DFT results

InGaN2 (I-42d) by LDA -> ΔEf -0.42 eV/atom
PbBiO2Cl (I4mm, #107) by r2SCAN+rVV10 -> ΔEf -1.48 eV/atom
SrHgO2 (P2/c, #13) by r²SCAN -> ΔEf -1.83 eV/atom
Ca3NTl (Pm-3m, #221) by MS2 (remark: doubtful: it includes the strain energy of another functional's geometry) -> ΔEf -0.65 eV/atom
CsSn2Cl5 (I4/mcm) by GGA-PBE -> ΔEf -1.34 eV/atom
MgFe3O2(PO4)2 (P21/c, #14) by r2SCAN+U -> ΔEf -2.28 eV/atom
K2AgBi (Cmcm, #63) by r2SCAN+rVV10 -> ΔEf -0.40 eV/atom
Cu3PaTe4 (P-43m, #215) by r²SCAN -> ΔEf -0.29 eV/atom
CsNaRu2O6 (P-31m) by r2SCAN+rVV10 -> ΔEf -1.42 eV/atom
NbAl4 (P4/nmm, #129) by r²SCAN -> ΔEf -0.35 eV/atom
PbO2 (P321, #150) by GGA-PBE -> ΔEf -0.65 eV/atom [observed: PbO2 (tetragonal, P42/mnm): formation enthalpy -277.4 kJ/mol (298 K)]
InTeCl (C2/m, #12) by r2SCAN+rVV10 -> ΔEf -0.87 eV/atom
Na2W2O7 (Cmc21, #36) by r2SCAN+rVV10 -> ΔEf -2.35 eV/atom [observed: Na2W2O7 (Cmce): formation enthalpy -574.8 kcal/mol (298 K)]
AsSbSeTe2 (R3m) by PBE+D3(BJ) -> ΔEf -0.12 eV/atom
SrCaBr4 (R-3m, #166) by vdW-DF3-opt2 -> ΔEf -2.11 eV/atom
PbCdSe2 (R-3m, #166) by PET-OMat-S (machine-learned potential) -> ΔEf -0.52 eV/atom